Simulation summary

With GGA-PBEsol, we obtain for zinc-blende InSb in F-43m a conventional cell volume (Z = 4) of 277.4 Å³.